We ran MACE-MPA-0 (machine-learned potential) on SrCaPd2O6 in Amm2 and found that its cell volume is 243.3 Å³ and its number of formula units Z is 2.
We ran revPBE on D023 hafnium trialuminide and found that its cell volume is 279.4 Å³ and its number of atoms in the cell is 16.